cubic MgAl₂O₄(110) on top of cubic GaAs(110) | r²SCAN+rVV10 with HSE06 band edges | hole barrier from MgAl₂O₄ into GaAs -4.05 eV | electron barrier from GaAs into MgAl₂O₄ 1.91 eV
F-43m InAs(111)A on R-3 Zn2SiO4(21-31) | r²SCAN+rVV10 with HSE06 band edges | hole barrier from InAs into Zn₂SiO₄ 3.19 eV | electron barrier from Zn₂SiO₄ into InAs -1.37 eV
cubic BaZrO₃(100) on top of tetragonal Cu₂CdSnTe₄(001) | r²SCAN+rVV10 with HSE06 band edges | hole barrier from BaZrO₃ into Cu₂CdSnTe₄ -2.12 eV | electron barrier from Cu₂CdSnTe₄ into BaZrO₃ 2.05 eV
I-42d AgInS2(110) on I-42d AgGaSe2(110), fit 3 | DFT-HSE06 (remark: this method missed its lab check) | hole barrier from AgInS₂ into AgGaSe₂ -0.46 eV | electron barrier from AgGaSe₂ into AgInS₂ -0.40 eV
hexagonal WS₂(0001) on top of rhombohedral GeSb₂Te₄(0001) | r²SCAN+rVV10 with HSE06 band edges | hole barrier from WS₂ into GeSb₂Te₄ -0.837 eV
cubic LaN(100) on top of hexagonal CaP(10-10) | r²SCAN+rVV10 with HSE06 band edges | hole barrier from LaN into CaP -0.80 eV | electron barrier from CaP into LaN -1.18 eV
cubic AgI(100) on top of tetragonal CuInTe₂(001), lattice match 3 | r²SCAN+rVV10 with dielectric-dependent hybrid r²SCAN band edges (remark: not checked against measurements) | hole barrier from AgI into CuInTe₂ -1.11 eV | electron barrier from CuInTe₂ into AgI 1.08 eV
tetragonal AgInS₂(101) on top of tetragonal MgGeAs₂(101), lattice match 2 | r²SCAN+rVV10 with HSE06 band edges (remark: this method missed its lab check) | hole barrier from AgInS₂ into MgGeAs₂ -0.51 eV | electron barrier from MgGeAs₂ into AgInS₂ -0.57 eV
cubic SiC₂N₄(100) on top of cubic CaO(100) | r²SCAN+rVV10 with HSE06 band edges | hole barrier from SiC₂N₄ into CaO 0.483 eV | electron barrier from CaO into SiC₂N₄ 0.734 eV
cubic PbTiO₃(110) on top of orthorhombic PdSe₂(001) | r²SCAN+rVV10 with HSE06 band edges | hole barrier from PbTiO₃ into PdSe₂ -1.31 eV
tetragonal Bi₂O₂Se(103) on top of tetragonal BaSe₃(100) | r²SCAN+rVV10 with HSE06 band edges | hole barrier from Bi₂O₂Se into BaSe₃ -0.0824 eV | electron barrier from BaSe₃ into Bi₂O₂Se -0.992 eV
cubic BAs(110) on top of rhombohedral KTbS₂(10-14) | r²SCAN+rVV10 with HSE06 band edges (remark: 4f levels left out) | hole barrier from BAs into KTbS₂ 0.691 eV | electron barrier from KTbS₂ into BAs -0.695 eV